{"formula": "hexagonal Pd2SbTe", "sg": "No. 187", "xc": "DFT-r2SCAN", "optical reflectivity R at 450 nm [%]": 62, "optical reflectivity R at 550 nm [%]": 65, "optical reflectivity R at 633 nm [%]": 70, "optical reflectivity R at 650 nm [%]": 70}
{"formula": "orthorhombic SrMgGe3", "sg": "No. 63", "xc": "DFT-r2SCAN", "optical reflectivity R at 450 nm [%]": 47, "optical reflectivity R at 550 nm [%]": 40, "optical reflectivity R at 633 nm [%]": 37, "optical reflectivity R at 650 nm [%]": 36}
{"formula": "Sc4Ni2IrCu", "sg": "R-3m", "xc": "DFT-r2SCAN", "optical reflectivity R at 450 nm [%]": 37, "optical reflectivity R at 550 nm [%]": 37, "optical reflectivity R at 633 nm [%]": 48, "optical reflectivity R at 650 nm [%]": 50}
{"formula": "hcp Fe", "sg": "P63/mmc", "xc": "DFT-r2SCAN", "optical reflectivity R at 450 nm [%]": 55, "optical reflectivity R at 550 nm [%]": 54, "optical reflectivity R at 633 nm [%]": 60, "optical reflectivity R at 650 nm [%]": 59}
{"formula": "AgInSn2", "sg": "R3m", "xc": "DFT-r2SCAN", "optical reflectivity R at 450 nm [%]": 71, "optical reflectivity R at 550 nm [%]": 71, "optical reflectivity R at 633 nm [%]": 74, "optical reflectivity R at 650 nm [%]": 75}
{"formula": "cubic Y4NiAl12", "sg": "No. 229", "xc": "DFT-r2SCAN", "optical reflectivity R at 450 nm [%]": 58, "optical reflectivity R at 550 nm [%]": 57, "optical reflectivity R at 633 nm [%]": 58, "optical reflectivity R at 650 nm [%]": 59}
{"formula": "Mn7Co", "sg": "Im-3m", "xc": "DFT-r2SCAN", "optical reflectivity R at 450 nm [%]": 41, "optical reflectivity R at 550 nm [%]": 43, "optical reflectivity R at 633 nm [%]": 44, "optical reflectivity R at 650 nm [%]": 42}
{"formula": "hexagonal Mg6AuAl2", "sg": "No. 189", "xc": "DFT-r2SCAN", "optical reflectivity R at 450 nm [%]": 82, "optical reflectivity R at 550 nm [%]": 80, "optical reflectivity R at 633 nm [%]": 80, "optical reflectivity R at 650 nm [%]": 81}
{"formula": "trigonal HfV3C2As2", "sg": "No. 156", "xc": "DFT-r2SCAN", "optical reflectivity R at 450 nm [%]": 43, "optical reflectivity R at 550 nm [%]": 51, "optical reflectivity R at 633 nm [%]": 54, "optical reflectivity R at 650 nm [%]": 55}
{"formula": "orthorhombic HfNb2Si", "sg": "No. 63", "xc": "DFT-r2SCAN", "optical reflectivity R at 450 nm [%]": 48, "optical reflectivity R at 550 nm [%]": 55, "optical reflectivity R at 633 nm [%]": 55, "optical reflectivity R at 650 nm [%]": 55}
{"formula": "tetragonal SrPdIn2Sn", "sg": "No. 107", "xc": "DFT-r2SCAN", "optical reflectivity R at 450 nm [%]": 60, "optical reflectivity R at 550 nm [%]": 60, "optical reflectivity R at 633 nm [%]": 60, "optical reflectivity R at 650 nm [%]": 58}
{"formula": "LaNiAl4", "sg": "Cmcm", "xc": "DFT-r2SCAN", "optical reflectivity R at 450 nm [%]": 57, "optical reflectivity R at 550 nm [%]": 57, "optical reflectivity R at 633 nm [%]": 58, "optical reflectivity R at 650 nm [%]": 58}
{"formula": "tetragonal Rh5In7", "sg": "No. 107", "xc": "DFT-r2SCAN", "optical reflectivity R at 450 nm [%]": 47, "optical reflectivity R at 550 nm [%]": 57, "optical reflectivity R at 633 nm [%]": 60, "optical reflectivity R at 650 nm [%]": 61}
{"formula": "Ce2UOs3", "sg": "R-3m", "xc": "DFT-r2SCAN", "optical reflectivity R at 450 nm [%]": 59, "optical reflectivity R at 550 nm [%]": 57, "optical reflectivity R at 633 nm [%]": 55, "optical reflectivity R at 650 nm [%]": 55}
{"formula": "orthorhombic HfMoGa2", "sg": "No. 62", "xc": "DFT-r2SCAN", "optical reflectivity R at 450 nm [%]": 51, "optical reflectivity R at 550 nm [%]": 49, "optical reflectivity R at 633 nm [%]": 50, "optical reflectivity R at 650 nm [%]": 50}
{"formula": "hexagonal Y3PtIn3Sn2", "sg": "No. 189", "xc": "DFT-r2SCAN", "optical reflectivity R at 450 nm [%]": 52, "optical reflectivity R at 550 nm [%]": 53, "optical reflectivity R at 633 nm [%]": 52, "optical reflectivity R at 650 nm [%]": 52}
{"formula": "orthorhombic Pt2Cu3Zn3", "sg": "No. 47", "xc": "DFT-r2SCAN", "optical reflectivity R at 450 nm [%]": 50, "optical reflectivity R at 550 nm [%]": 59, "optical reflectivity R at 633 nm [%]": 69, "optical reflectivity R at 650 nm [%]": 70}
{"formula": "rhombohedral potassium hexafluoroplatinate(V)", "sg": "No. 148", "xc": "DFT-r2SCAN", "optical reflectivity R at 450 nm [%]": 10, "optical reflectivity R at 550 nm [%]": 15, "optical reflectivity R at 633 nm [%]": 12, "optical reflectivity R at 650 nm [%]": 11}
{"formula": "cubic BaAuSi", "sg": "No. 198", "xc": "DFT-r2SCAN", "optical reflectivity R at 450 nm [%]": 41, "optical reflectivity R at 550 nm [%]": 42, "optical reflectivity R at 633 nm [%]": 42, "optical reflectivity R at 650 nm [%]": 42}
{"formula": "rhombohedral Zr3NbN4", "sg": "No. 166", "xc": "DFT-r2SCAN", "optical reflectivity R at 450 nm [%]": 76, "optical reflectivity R at 550 nm [%]": 84, "optical reflectivity R at 633 nm [%]": 91, "optical reflectivity R at 650 nm [%]": 92}
{"formula": "tetragonal RhCuGe", "sg": "No. 129", "xc": "DFT-r2SCAN", "optical reflectivity R at 450 nm [%]": 55, "optical reflectivity R at 550 nm [%]": 61, "optical reflectivity R at 633 nm [%]": 58, "optical reflectivity R at 650 nm [%]": 58}
{"formula": "Sr2PtIn6", "sg": "P-3m1", "xc": "DFT-r2SCAN", "optical reflectivity R at 450 nm [%]": 54, "optical reflectivity R at 550 nm [%]": 62, "optical reflectivity R at 633 nm [%]": 70, "optical reflectivity R at 650 nm [%]": 70}
{"formula": "hexagonal ZrNiSb", "sg": "No. 187", "xc": "DFT-r2SCAN", "optical reflectivity R at 450 nm [%]": 41, "optical reflectivity R at 550 nm [%]": 48, "optical reflectivity R at 633 nm [%]": 46, "optical reflectivity R at 650 nm [%]": 45}
{"formula": "tetragonal FeCo5Al4", "sg": "No. 123", "xc": "DFT-r2SCAN", "optical reflectivity R at 450 nm [%]": 50, "optical reflectivity R at 550 nm [%]": 52, "optical reflectivity R at 633 nm [%]": 51, "optical reflectivity R at 650 nm [%]": 51}